Simulation summary

Within PET-MAD-S 1.6 (machine-learned potential), HfTiAg2 (P4mm) is found to have a unit-cell volume of 72.67 Å³, a number of atoms in the cell of 4 and a volume per atom of 18.17 Å³.

LuPo (Fm-3m) was studied in r2SCAN+SOC, where its unit cell volume equals 240.9 Å³ and its number of formula units Z equals 4.